Calculated properties

PtCu<sub>5</sub>Ga<sub>2</sub> (#55) | r2SCAN meta-GGA | imaginary dielectric function ε<sub>2</sub> (interband only) at 0.5 eV 131 | imaginary dielectric function ε<sub>2</sub> (interband only) at 0.75 eV 73 | imaginary dielectric function ε<sub>2</sub> (interband only) at 1 eV 33 | imaginary dielectric function ε<sub>2</sub> (interband only) at 1.25 eV 19 | imaginary dielectric function ε<sub>2</sub> (interband only) at 1.5 eV 12 | imaginary dielectric function ε<sub>2</sub> (interband only) at 2 eV 12
Sc5MoN6 (C2/m) | r2SCAN meta-GGA | Bader partial charge averaged over Sc sites 1.85 e | Bader partial charge averaged over Mo sites 1.67 e | Bader partial charge averaged over N sites -1.82 e
Ca<sub>3</sub>Ag<sub>2</sub>Ge<sub>2</sub> (#57) | r2SCAN meta-GGA | Ca 3d partial density of states at the Fermi level per eV per Ca atom 0.12 | Ag 4d partial density of states at the Fermi level per eV per Ag atom 0.028 | Ge 4s partial density of states at the Fermi level per eV per Ge atom 0.007 | Ge 4p partial density of states at the Fermi level per eV per Ge atom 0.17
Ag<sub>5</sub>(AsO<sub>4</sub>)F<sub>2</sub> (#38) | r²SCAN shifted to the HSE06 gap | n<sub>a</sub>(589 nm) 2.20 | refractive index along the b axis at 589 nm 2.19 | n<sub>c</sub>(589 nm) 2.22